Calculated properties

Compound & Symmetry & Case & Method & Result \\
\hline
TaN & P-62m & at 300 K & r2SCAN & cubic forces at classical thermal displacements percent of harmonic 11; four phonon percent of heat carrying phonons scattering 14; tunnelling percent of conductivity 0.00 \\
tetragonal Cu$_6$Ca$_2$P$_5$ & I4/mmm & -2.4% biaxial strain in the (001) plane, other dimensions held & optB88-vdW & density of states within about 0.4 eV of the Fermi level 0.196 states/eV per atom \\